First-principles data

Compound; Space group; Functional; Result
intermetallic Fe₃Co₂Ni; P4/mmm; PBEsol; "cell volume 65.85 Å³; number of formula units Z 1; volume per atom 10.98 Å³"
FeOCl-type TiNBr; -; LDA; cell volume (Z = 2) 104.0 Å³
CsY18Au38; Fmm2; r2SCAN; "cell volume 5048 Å³; number of formula units Z 4; volume per atom 22.14 Å³"
cesium silver palladium chloride (Cs₂AgPdCl₅); P4/mmm; HSE06; cell volume (Z = 1) 282.7 Å³
AlInBN₃; P3m1; rev-vdW-DF2; "cell volume 123.4 Å³; number of formula units Z 2"
Ni₂TeSe₃; C2/m; r2SCAN+D3(BJ); cell volume (24 atoms) 454.8 Å³
cobalt oxide (CoO); P6₃/mmc; HSE06; "cell volume 38.48 Å³; number of atoms in the cell 4"
neodymium cobalt germanide (Nd₄Co₃Ge₈); Pmm2; PBE; "cell volume 295.5 Å³; number of formula units Z 1"
orthorhombic NbKO₃; -; r2SCAN; "cell volume 130.2 Å³; number of atoms in the cell 10"
InGeGaTe₃; Fmm2; PBEsol; "cell volume (24 atoms) 638.9 Å³; volume per atom 26.62 Å³"
cesium lead plutonium iodide (CsPbPuI₆); P312; r2SCAN+U; "cell volume 493.2 Å³; number of atoms in the cell 9"
intermetallic Pd₅Au; P4/mmm; LDA; "cell volume 87.47 Å³; number of atoms in the cell 6"
InAgSeTe; R3m; PET-OMat-S (machine-learned potential); "cell volume (hexagonal axes) 384.5 Å³; number of atoms in the cell 12; volume per atom 32.04 Å³"
lutetium hafnium fluoride (LuHfF₇); P2₁; r2SCAN; "cell volume 267.3 Å³; number of formula units Z 2"
rhombohedral GeSe; -; PBEsol; cell volume (hexagonal axes, 6 atoms) 130.6 Å³
cristobalite-type GeO₂; P4₁2₁2; LDA; "cell volume 155.0 Å³; number of formula units Z 4"
2H-SiC; P6₃mc; r2SCAN; "cell volume (Z = 2) 41.28 Å³; volume per atom 10.32 Å³"
tantalum hafnium silicide (TaHfSi); Fmmm; HSE06; cell volume (24 atoms) 410.6 Å³
CsThSbTe; R3m; r2SCAN+rVV10; "cell volume (hexagonal axes, Z = 3) 497.6 Å³; volume per atom 41.47 Å³"
PbZn5S5Se; P3m1; PET-OMAD-S (machine-learned potential); cell volume (Z = 1) 259.8 Å³
TlAsF₄; P2₁/m; HSE06; "cell volume 266.2 Å³; number of atoms in the cell 12"
intermetallic BaNiZn₂; Cmcm; r2SCAN; "cell volume 344.3 Å³; number of atoms in the cell 16"
intermetallic Rh₇Sn; Fm3̄m; r2SCAN; "cell volume (32 atoms) 460.5 Å³; volume per atom 14.39 Å³"
indium cadmium bromide (InCdBr₃); Pnma; PET-OMat-S (machine-learned potential); "cell volume (Z = 4) 659.0 Å³; volume per atom 32.95 Å³"